Computed values

Task: estimate the DFT-r2SCAN result for Ni2Cu3Al (Cmmm).
Answer: electronic density of states at the Fermi level N(E_F) 0.33 per eV per atom

Task: estimate the r2SCAN+rVV10 result for a random alloy of Al0.867V0.133Sb (F-43m).
Answer: average Al–Sb nearest-neighbor distance 2.67 Å and average V–Sb nearest-neighbor distance 2.68 Å

Task: estimate the SevenNet-0 (machine-learned potential) result for MgPb5 (P-62m) (remark: without LO-TO splitting).
Answer: maximum zone-center phonon frequency (no LO-TO splitting) 101 1/cm

Task: estimate the DFT-r2SCAN result for Mg4Pt3Au (P4/mmm).
Answer: real part of the dielectric constant at a wavelength of 633 nm -14 and imaginary permittivity ε″ at 633 nm 17

Q: What does r2SCAN with HSE06 band edges give for Li on the Mg site in Mg3SeS2 (Immm, orthorhombic) (Wyckoff position 2a at (0, 0, 0), chemical potentials most favourable to the defect) (remark: further charges may be stable)?
A: The defect formation enthalpy with the Fermi energy at midgap is -0.27 eV.

Task: estimate the DFT-HSE06 result for CuAl6 (C2/m) (at 10 GPa).
Answer: calculated band-gap energy 0.00 eV

Q: What does DFT-PBEsol give for Nb5Se8 (C2/m, monoclinic)?
A: The net magnetic moment μ is 0.00 μB per atom.

Task: estimate the r2SCAN+U result for Ni3Ti2Te3O16 (Cm, monoclinic).
Answer: energy above the convex hull 141 meV per atom, ρ 5.22 g cm⁻³ and spin-orbit-corrected formation energy per atom -1.590 eV per atom

Task: estimate the QSGW with the vertex result for zinc aluminate spinel.
Answer: fundamental gap from vertex-corrected quasiparticle self-consistent GW 8.07 eV and minimum direct band gap from QSGW with vertex corrections 8.07 eV

Task: estimate the DFT-r2SCAN result for RhSnS (P2_1/c, monoclinic).
Answer: average sound velocity v_m 3.46 km s⁻¹, highest acoustic velocity v_max over all propagation directions 5.89 km s⁻¹, minimum acoustic velocity v_min over all propagation directions 2.62 km s⁻¹, longitudinal acoustic impedance of the polycrystalline aggregate 40.8 MRayl and amorphous limit of the lattice thermal conductivity at room temperature from the Cahill model 0.83 W/(m·K)

Q: What does r2SCAN + spin-orbit coupling give for NbCo4Au (F-43m, cubic)?
A: The orbital moment μ_L of Nb for spins parallel to the a axis is -0.014 μ_B, the orbital moment μ_L of Co for spins parallel to the a axis is 0.073 μ_B and the orbital moment μ_L of Au for spins parallel to the a axis is 0.006 μ_B.

Task: estimate the r2SCAN + spin-orbit coupling result for electrons in CaSn(AsO4)2 (C2/m).
Answer: thermoelectric power (TEP) at room temperature with doping of 1e+18 per cubic centimetre -395 μV K⁻¹, thermoelectric power (TEP) at room temperature with doping of 1e+19 per cubic centimetre -206 μV K⁻¹ and thermoelectric power (TEP) at room temperature with doping of 1e+20 per cubic centimetre -65 μV K⁻¹